Within r2SCAN, ZrTiSn (space group P-62m) is found to have a bulk modulus of 118 GPa.
Within r²SCAN+rVV10, YPS<sub>4</sub> (yttrium thiophosphate) (space group P2<sub>1</sub>/c) is found to have a bulk modulus of 24 GPa.
Within r2SCAN, Ca7MgZn2 (space group I4/mmm) is found to have a bulk modulus of 23 GPa.
Within r2SCAN, SrCa2O3 (space group P-3m1) is found to have a bulk modulus of 107 GPa.
Within PBEsol, K<sub>3</sub>WO<sub>3</sub>F<sub>3</sub> (space group R3) is found to have a bulk modulus of 35 GPa.
Cs<sub>2</sub>SrPuO<sub>6</sub> (space group Fm-3m) was studied in r2SCAN, where its bulk modulus equals 67 GPa.
FeCo<sub>4</sub>Al<sub>3</sub> (space group P4/mmm) was studied in r2SCAN, where its bulk modulus equals 191 GPa.
SrMnO2 (space group P3m1) was studied in r²SCAN+U, where its bulk modulus equals 93 GPa.
Within r²SCAN+rVV10, Sr<sub>4</sub>BiPO (space group I4mm) is found to have a bulk modulus of 46 GPa.
Within PET-OMat-S (machine-learned potential), PtAuAl (space group Cmme) (2 + 2 superlattice) is found to have a bulk modulus of 150 GPa.
Within r2SCAN, Sr<sub>2</sub>CuZrS<sub>5</sub> (space group Cmc2<sub>1</sub>) is found to have a bulk modulus of 54 GPa.
Pd2Tl (space group Pnma) was studied in r2SCAN, where its bulk modulus equals 129 GPa.
Within r2SCAN, YSc<sub>2</sub>Se (space group Cmcm) is found to have a bulk modulus of 69 GPa.
NdCoSb<sub>2</sub> (space group P4/nmm) was studied in r2SCAN, where its bulk modulus equals 74 GPa.
Within r2SCAN, RhIr (space group C2/m) is found to have a bulk modulus of 330 GPa.
ScHfNb2C4 (space group R3m) was studied in r2SCAN, where its bulk modulus equals 252 GPa.
ScCo<sub>2</sub>Zn (space group Cmcm) was studied in r2SCAN, where its bulk modulus equals 112 GPa.
Within r²SCAN+U, Mn<sub>2</sub>VF<sub>6</sub> (space group P4<sub>2</sub>/mnm) is found to have a bulk modulus of 98 GPa.
Mg<sub>2</sub>O(SO<sub>4</sub>) (space group C2/m) was studied in r2SCAN, where its bulk modulus equals 65 GPa.
C<sub>6</sub>H<sub>13</sub>NO<sub>4</sub> (space group P2/c) was studied in r²SCAN+rVV10, where its bulk modulus equals 15 GPa.
Ag<sub>3</sub>B<sub>5</sub>O<sub>9</sub> (space group P2<sub>1</sub>2<sub>1</sub>2<sub>1</sub>) was studied in r2SCAN, where its bulk modulus equals 81 GPa.
NiAuF (space group Pmn2<sub>1</sub>) was studied in r2SCAN, where its bulk modulus equals 67 GPa.
Within r2SCAN, Nb<sub>3</sub>W (space group P4/mmm) is found to have a bulk modulus of 202 GPa.
Rb<sub>2</sub>ScInSe<sub>4</sub> (space group R-3m) was studied in r2SCAN, where its bulk modulus equals 42 GPa.
Within r2SCAN, Ag<sub>16</sub>Cd<sub>7</sub>TcSi<sub>8</sub>O<sub>32</sub> (space group P1) is found to have a bulk modulus of 87 GPa.
PbVO3Cl (space group Pnma) was studied in r²SCAN+rVV10, where its bulk modulus equals 50 GPa.
Within r²SCAN+U, CaV<sub>5</sub>O<sub>7</sub> (space group P2<sub>1</sub>/m) is found to have a bulk modulus of 181 GPa.
Within r2SCAN, Y<sub>2</sub>ZrO<sub>5</sub> (space group Pnma) is found to have a bulk modulus of 187 GPa.
LaYC4 (space group C2/m) was studied in r2SCAN, where its bulk modulus equals 106 GPa.
Within r2SCAN, ScCoSn (space group Pnma) is found to have a bulk modulus of 88 GPa.
AgCu<sub>2</sub>AsSe<sub>4</sub> (space group I-42m) was studied in MACE-MPA-0 (machine-learned potential), where its bulk modulus equals 50 GPa.
Within r2SCAN, Mg2Ni6B (space group Fm-3m) is found to have a bulk modulus of 166 GPa.